DFT results

[r²SCAN+U] Ba₂NiPdO₅ in #12: cell volume = 552.2 Å³, number of atoms in the cell = 36, volume per atom = 15.34 Å³
[SevenNet-0 (machine-learned potential)] Co₃Au in #221: conventional cell volume (Z = 1) = 51.09 Å³
[PET-MAD-S 1.6 (machine-learned potential)] ScAlN₂ in #115: unit cell volume = 49.46 Å³, number of formula units Z = 1, volume per atom = 12.37 Å³
[MACE-MPA-0 (machine-learned potential)] BaCaZr₂O₆ in #123: unit cell volume (10 atoms) = 149.0 Å³
[DFT-r2SCAN] Ca₂LaTaO₆ in #148: unit-cell volume (hexagonal axes) = 433.6 Å³, number of atoms in the cell = 30
[DFT-r2SCAN] Ti2TcPt in Fm-3m: volume of the unit cell (Z = 4) = 240.6 Å³
[optB88-vdW] Au₂BrI in #101: unit cell volume (8 atoms) = 248.4 Å³, volume per atom = 31.05 Å³
[DFT-r2SCAN] antifluorite dipotassium oxide: unit-cell volume = 257.6 Å³, number of atoms in the cell = 12, volume per atom = 21.47 Å³
[r²SCAN+rVV10] Rb3TlCl4 in Im-3m: volume of the conventional unit cell (Z = 2) = 459.8 Å³, volume per atom = 28.74 Å³
[DFT-r2SCAN] Ac₂PtTl₄In₄ in #123: cell volume = 306.2 Å³, number of formula units Z = 1
[DFT-r2SCAN] SnSbTe in #164: unit-cell volume (6 atoms) = 202.8 Å³, volume per atom = 33.80 Å³
[r²SCAN+rVV10] monoclinic dicopper tin trisulfide: unit-cell volume (24 atoms) = 473.0 Å³, volume per atom = 19.71 Å³
[DFT-PBEsol] Ta₃MoO₆ in #146: volume of the conventional unit cell (hexagonal axes) = 334.2 Å³, number of atoms in the cell = 30, volume per atom = 11.14 Å³
[r²SCAN+rVV10] magnesium phosphide (Mg₃P₂) in #164: volume of the conventional unit cell (5 atoms) = 96.55 Å³, volume per atom = 19.31 Å³
[DFT-r2SCAN] YHfN in #187: unit-cell volume (6 atoms) = 105.4 Å³, volume per atom = 17.56 Å³
[r²SCAN+SOC] CsCl-type RhIn in #221: unit cell volume (Z = 1) = 32.88 Å³
[PET-MAD-S 1.6 (machine-learned potential)] BaAg₂GeSe₃S in #8: unit cell volume = 418.1 Å³, number of formula units Z = 2
[r²SCAN+rVV10] Ba₂NiPt in #160: volume of the unit cell (hexagonal axes) = 412.2 Å³, number of formula units Z = 3
[DFT-PBE] YScIn2N4 in P2/m: cell volume V = 105.8 Å³, number of formula units Z = 1
[SevenNet-l3i5 (machine-learned potential)] CdZnO2 in P3m1: cell volume V = 175.9 Å³, number of formula units Z = 3
[DFT (LDA)] MgCd₄Se₂Te₃ in #160: cell volume (hexagonal axes, 30 atoms) = 921.4 Å³
[optB88-vdW] NaAg2YCl6 in R3: volume of the unit cell (hexagonal axes) = 752.3 Å³, number of formula units Z = 3
[MACE-MPA-0+D3(BJ) (machine-learned potential)] HRhS2 in Pmn21: cell volume V (8 atoms) = 126.2 Å³, volume per atom = 15.78 Å³
[DFT (LDA)] GaAl5P4N2 in Cm: volume of the conventional unit cell = 389.1 Å³, number of formula units Z = 2